DFT results

Li2VTaO6 (R3) | DFT-PBE | unit-cell volume (hexagonal axes, 30 atoms): 325.1 Å³ | volume per atom: 10.84 Å³
CaPo (#194) | r²SCAN+rVV10 | cell volume V: 276.2 Å³ | number of atoms in the cell: 8 | volume per atom: 34.53 Å³
PBr2 (#2) | PET-OMAD-S+D3(BJ) (machine-learned potential) | cell volume (Z = 2): 160.8 Å³
CoNiGe2 (Pmc21) | DFT-PBE | cell volume: 108.0 Å³ | number of atoms in the cell: 8
CdAg2SI2 (#36) | HSEsol | unit cell volume: 736.8 Å³ | number of atoms in the cell: 24 | volume per atom: 30.70 Å³
CdAg2Li (#225) | DFT-PBE | unit cell volume (Z = 4): 289.2 Å³ | volume per atom: 18.08 Å³
AlRh2Li (#225) | DFT-PBEsol | unit cell volume (Z = 4): 200.3 Å³
MoWSTe3 (#31) | PBE+D3(BJ) | conventional cell volume (12 atoms): 272.3 Å³
SnBaTl2Te4 (#40) | r²SCAN+rVV10 | unit cell volume: 1132 Å³ | number of formula units Z: 4
Pt4ZrHfSc2La2 (#21) | hybrid DFT (HSE06) | conventional cell volume: 460.3 Å³ | number of formula units Z: 2
NiPtGe (#156) | PET-OMat-S (machine-learned potential) | conventional cell volume: 87.30 Å³ | number of formula units Z: 2
NbPO5 (P4/nmm) | PET-MAD-S 1.6 (machine-learned potential) | unit cell volume (Z = 2): 169.7 Å³
Cr2SrO4 (#11) | r²SCAN+U | volume of the conventional unit cell (Z = 2): 168.7 Å³
ZnY3N (Pm-3m) | PET-MAD-S 1.6 (machine-learned potential) | conventional cell volume (Z = 1): 108.4 Å³
C4H3BrN2 (P21/c) | PET-MAD-S 1.6+D3(BJ) (machine-learned potential) | cell volume: 484.3 Å³ | number of formula units Z: 4
YBaAs (#139) | DFT-PBEsol | conventional cell volume: 357.4 Å³ | number of atoms in the cell: 12
Hf2ZrZnP (Cmc21) | GAM (remark: doubtful: it relaxed to a cell whose proportions differ from the given one's by over 8%) | volume of the unit cell (20 atoms): 387.8 Å³
AuPdCa (#74) | DFT (r2SCAN) | unit cell volume (12 atoms): 238.5 Å³
AlGaNi2 (#194) | rSCAN | unit cell volume: 101.3 Å³ | number of formula units Z: 2
Pd3AgSe (Pa-3) | DFT (r2SCAN) | cell volume V: 657.6 Å³ | number of atoms in the cell: 40
Bi2OS2 (#12) | rVV10 | conventional cell volume: 480.6 Å³ | number of atoms in the cell: 20
Ga2ZnIr2Co2Ru (#99) | DFT (r2SCAN) | unit cell volume: 105.1 Å³ | number of formula units Z: 1
Li6Cl4IBr (#65) | PBEsol+D3(BJ) | cell volume V (24 atoms): 426.1 Å³
IrTlTeCl2 (#62) | r²SCAN+rVV10 | cell volume V: 501.0 Å³ | number of formula units Z: 4 | volume per atom: 25.05 Å³
TiSiC2 (P3m1) | DFT-PBEsol | volume of the conventional unit cell (Z = 1): 46.00 Å³ | volume per atom: 11.50 Å³
NiSn4 (Fmmm) | DFT-PBEsol | cell volume V: 464.5 Å³ | number of atoms in the cell: 20
Ge2AsP (R3m) | hybrid DFT (HSE06) | unit cell volume (hexagonal axes): 304.1 Å³ | number of formula units Z: 3 | volume per atom: 25.34 Å³
OsIr5Ni10Te32 (#5) | DFT (r2SCAN) | volume of the conventional unit cell: 2334 Å³ | number of formula units Z: 2
ZnAgY4 (#123) | hybrid DFT (HSE06) | conventional cell volume (Z = 1): 164.8 Å³
MoTiGe2Si2 (#22) | hybrid DFT (HSE06) | volume of the unit cell (Z = 4): 346.3 Å³
NbTaS2Se2 (#187) | PBE+D3(BJ) | conventional cell volume: 120.0 Å³ | number of formula units Z: 1
Ga2CdGe2Te2I2 (#164) | r²SCAN+D4 | unit cell volume (Z = 1): 275.8 Å³